Within r2SCAN, monoclinic Ca3Mg4Cu2 (C2/m, monoclinic) is found to have a principal component of the electric field gradient at the copper site of -1.42 ×10²¹ V/m², a ηQ(Cu) of 0.36, a magnitude of e²qQ/h at the Cu site of 7.54 MHz and a highest nuclear quadrupole resonance frequency of copper of 3.85 MHz.
Within r2SCAN, orthorhombic NH4BePO4 (Pna21, orthorhombic) is found to have a principal component of the electric field gradient at the nitrogen site of -0.57 ×10²¹ V/m², a ηQ(N) of 0.91, a magnitude of e²qQ/h at the N site of 0.284 MHz, a highest nuclear quadrupole resonance frequency of nitrogen of 0.278 MHz, a principal component of the electric field gradient at the beryllium site of 0.114 ×10²¹ V/m² and a ηQ(Be) of 0.36.
Within r2SCAN+U, trigonal AcFePuO6 (P312, trigonal) is found to have a principal component of the electric field gradient at the iron site of 0.91 ×10²¹ V/m², a ηQ(Fe) of 0.00, a principal component of the electric field gradient at the actinium site of -20.6 ×10²¹ V/m², a ηQ(Ac) of 0.00, a principal component of the electric field gradient at the oxygen site of -3.39 ×10²¹ V/m² and a ηQ(O) of 0.90.
Within r2SCAN, cubic Ce4Rh12Si (Im-3m, cubic) is found to have a principal component of the electric field gradient at the silicon site of 0.00 ×10²¹ V/m².